r²SCAN+rVV10 gives orthorhombic lanthanum diselenide (Immm, #71) a unit cell volume of 350.8 Å³ and a number of formula units Z of 4.
DFT-PBEsol predicts that Sn3Ge3Pb2 (R3m) has a cell volume (hexagonal axes) of 761.4 Å³, a number of formula units Z of 3 and a volume per atom of 31.72 Å³.
rev-vdW-DF2 predicts that trigonal Al4B2N3As3 (P3m1, #156) has a unit cell volume (12 atoms) of 163.5 Å³.
DFT-r2SCAN predicts that triclinic Ba2GaO3 (P-1, #2) has a unit cell volume (Z = 8) of 983.5 Å³.
PET-OMat-S (machine-learned potential) predicts that hexagonal Mn9InGa2 (P-62m, #189) has a unit cell volume of 152.2 Å³ and a number of atoms in the cell of 12.
DFT-r2SCAN gives rhombohedral Li6Cd3As4 (R3m, #160) a volume of the conventional unit cell (hexagonal axes) of 728.1 Å³ and a number of atoms in the cell of 39.
DFT-PBEsol predicts that trigonal Pb2CdS2Se (P3m1, #156) has a unit cell volume of 146.7 Å³ and a number of formula units Z of 1.
DFT-PBE predicts that orthorhombic SrCrHO2 (C2221, #20) has a volume of the unit cell of 471.6 Å³ and a number of atoms in the cell of 40.
MACE-MPA-0 (machine-learned potential) predicts that tetragonal MgAu4As2 (P42/mnm, #136) has a unit cell volume (14 atoms) of 291.6 Å³.
r²SCAN+rVV10 gives rhombohedral PdN2O2 (R-3m, #166) a conventional cell volume (hexagonal axes, 15 atoms) of 198.0 Å³.
SOGGA gives stannite Cu2ZnSiTe4 a cell volume V of 411.0 Å³ and a number of formula units Z of 2.
DFT-r2SCAN gives CoBe (Pm-3m) a unit-cell volume (Z = 1) of 17.04 Å³ and a volume per atom of 8.520 Å³.
DFT-r2SCAN predicts that rhombohedral ScNaTe2 (R3m, #160) has a volume of the unit cell (hexagonal axes) of 386.6 Å³ and a number of formula units Z of 3.
DFT-r2SCAN gives SrBe3O4 (P-62c) a volume of the conventional unit cell of 162.6 Å³ and a number of atoms in the cell of 16.
DFT-r2SCAN predicts that hexagonal Ti2Se (P63/mmc, #194) has a unit-cell volume of 105.2 Å³ and a number of atoms in the cell of 6.
SevenNet-l3i5 (machine-learned potential) predicts that orthorhombic HfZr2AlN4 (Pmm2, #25) has a volume of the unit cell (Z = 1) of 91.00 Å³.
MS-B86bl predicts that rhombohedral ScAgSe2 (R3m, #160) has a volume of the unit cell (hexagonal axes) of 290.8 Å³ and a number of atoms in the cell of 12.
r²SCAN+SOC gives zinc-blende GeC (F-43m) a cell volume (Z = 4) of 95.30 Å³ and a volume per atom of 11.91 Å³.
DFT-PBEsol gives tetragonal LaCuCoP2 (I-4m2, #119) a unit cell volume of 152.7 Å³ and a number of atoms in the cell of 10.
PET-OMat-S (machine-learned potential) gives Au (R-3m) a cell volume (hexagonal axes, 9 atoms) of 161.7 Å³ and a volume per atom of 17.97 Å³.
DFT-r2SCAN predicts that dimorphite (tetraarsenic trisulfide) has a volume of the unit cell of 819.8 Å³ and a number of formula units Z of 4.
PET-OMAD-S (machine-learned potential) gives Cu2HgBr2ClI (P1) a unit cell volume of 191.2 Å³, a number of atoms in the cell of 7 and a volume per atom of 27.32 Å³.
DFT-HSE06 gives tetragonal Ta6VCrMn8 (I4/mmm, #139) a cell volume of 429.3 Å³ and a number of atoms in the cell of 32.
DFT-r2SCAN predicts that RbBrO3 (R3m) has a cell volume V (hexagonal axes, Z = 3) of 269.7 Å³ and a volume per atom of 17.98 Å³.
DFT-r2SCAN predicts that Nb5Ga4 (P63/mcm) has a conventional cell volume (18 atoms) of 298.3 Å³.
r²SCAN+rVV10 gives triclinic Au5Ge2As3 (P-1, #2) a unit cell volume (80 atoms) of 1638 Å³ and a volume per atom of 20.48 Å³.
DFT-PBEsol gives tetragonal Au4Sn (I4/m, #87) a conventional cell volume (10 atoms) of 181.0 Å³.
DFT-r2SCAN predicts that hexagonal copper(III) fluoride (P6/mmm, #191) has a conventional cell volume of 166.4 Å³, a number of formula units Z of 3 and a volume per atom of 13.87 Å³.
AM05 gives Cu2RhAl3 (P4/mmm) a unit cell volume of 78.28 Å³ and a number of atoms in the cell of 6.
r²SCAN+rVV10 gives tetragonal Sc2InCl2F5 (P4/mmm, #123) a cell volume (10 atoms) of 199.8 Å³.
DFT-PBEsol gives orthorhombic BaYb2NiO5 (Immm, #71) (remark: doubtful) a unit cell volume (18 atoms) of 229.0 Å³.
SevenNet-0 (machine-learned potential) predicts that purple plague (AuAl2) (Fm-3m, #225) has a unit cell volume of 223.0 Å³ and a number of atoms in the cell of 12.